Simulation summary

MnLa₂C₂ in No. 139 was studied in MACE-MPA-0 (machine-learned potential), where its unit cell volume (10 atoms) equals 199.0 Å³.
Ta₂Br in No. 12 was studied in GGA-PBEsol, where its unit cell volume (6 atoms) equals 111.4 Å³ and its volume per atom equals 18.57 Å³.
Within HSE, CaAuP in No. 194 is found to have a unit cell volume of 125.3 Å³ and a number of atoms in the cell of 6.
SrCa₃Sc₂Ag₈Ge₆ in No. 42 was studied in PET-MAD-S 1.6 (machine-learned potential), where its unit cell volume (80 atoms) equals 1720 Å³.
CoMnNiS₄ in No. 74 was studied in MACE-MPA-0 (machine-learned potential), where its unit cell volume (28 atoms) equals 428.6 Å³ and its volume per atom equals 15.31 Å³.
SiSn in No. 160 was studied in GFN1-xTB (tight binding), where its unit cell volume (hexagonal axes, 30 atoms) equals 825.9 Å³ and its volume per atom equals 27.53 Å³.
Cu₂TlSe₂ in No. 139 was studied in PET-OMat-S (machine-learned potential), where its unit cell volume (Z = 2) equals 215.3 Å³ and its volume per atom equals 21.53 Å³.
Within r²SCAN, SrCuBS₄ in No. 82 is found to have a unit cell volume of 279.6 Å³, a number of atoms in the cell of 14 and a volume per atom of 19.97 Å³.
Within r²SCAN, GdCuO₂ in No. 166 is found to have a unit cell volume (hexagonal axes, 12 atoms) of 192.1 Å³.
Within r²SCAN+rVV10, Ba₂PdZn in No. 160 is found to have a unit cell volume (hexagonal axes) of 444.7 Å³ and a number of atoms in the cell of 12.
Within r²SCAN, InGa₂N₃ in No. 186 is found to have a unit cell volume (Z = 2) of 153.5 Å³.
Within GGA-PBEsol, Mg₂Hf₂Mn in No. 139 is found to have a unit cell volume of 193.6 Å³ and a number of atoms in the cell of 10.
Fe₃InO₆ in No. 146 was studied in PET-OMat-S (machine-learned potential), where its unit cell volume (hexagonal axes, 30 atoms) equals 336.4 Å³ and its volume per atom equals 11.21 Å³.
Within r²SCAN, Mn₃N in No. 38 is found to have a unit cell volume of 96.08 Å³ and a number of atoms in the cell of 8.
Within r²SCAN, Li₄MnSc₃S₈ in No. 166 is found to have a unit cell volume (hexagonal axes, 48 atoms) of 840.5 Å³.
KSc₄As₂Te₃ in No. 194 was studied in r²SCAN, where its unit cell volume (20 atoms) equals 515.0 Å³.
Within HSE, SrPbSnO4 in Cmcm is found to have a unit cell volume (28 atoms) of 419.2 Å³ and a volume per atom of 14.97 Å³.
Hf₃SnO₈ in No. 215 was studied in r²SCAN, where its unit cell volume equals 130.9 Å³ and its number of atoms in the cell equals 12.
Within GGA-PBEsol, In₂Ga₃N₅ in No. 166 is found to have a unit cell volume (hexagonal axes) of 320.2 Å³, a number of atoms in the cell of 30 and a volume per atom of 10.67 Å³.
K₃BAs₂ in No. 15 was studied in WC, where its unit cell volume (Z = 4) equals 723.8 Å³.
Within r²SCAN, Sc4AsTe3 in Cmmm is found to have a unit cell volume (Z = 2) of 389.1 Å³ and a volume per atom of 24.32 Å³.
Within r²SCAN+SOC, NaLiCdSnTe₄ in No. 82 is found to have a unit cell volume (16 atoms) of 573.4 Å³.
Within r²SCAN, ScInN₂ in No. 156 is found to have a unit cell volume of 144.8 Å³, a number of formula units Z of 3 and a volume per atom of 12.07 Å³.
LaCuNb₂O₇Cl in No. 55 was studied in r²SCAN+U, where its unit cell volume (Z = 4) equals 710.4 Å³.
Within SevenNet-l3i5+D3(BJ) (machine-learned potential), Sn₂Ge₅Si in No. 5 is found to have a unit cell volume (16 atoms) of 398.2 Å³.
Within GGA-PBEsol, Fr4CuBr3 in Cmmm is found to have a unit cell volume (16 atoms) of 781.9 Å³ and a volume per atom of 48.87 Å³.
BN in P63mc was studied in HSE, where its unit cell volume (8 atoms) equals 46.56 Å³.
Within PET-MAD-S 1.6 (machine-learned potential), CdZn₄S₅ in No. 119 is found to have a unit cell volume of 412.6 Å³ and a number of formula units Z of 2.
RuNi4Si10 in Immm was studied in PET-OMat-S (machine-learned potential), where its unit cell volume (30 atoms) equals 409.9 Å³ and its volume per atom equals 13.66 Å³.
Within HSEsol, LuCo₂Ge₂ in No. 69 is found to have a unit cell volume (20 atoms) of 291.9 Å³.
Within r²SCAN, ZnGeAsP in No. 9 is found to have a unit cell volume of 338.6 Å³ and a number of formula units Z of 4.
Within r²SCAN, Ag₄Zn₂InGa in No. 65 is found to have a unit cell volume of 272.6 Å³ and a number of atoms in the cell of 16.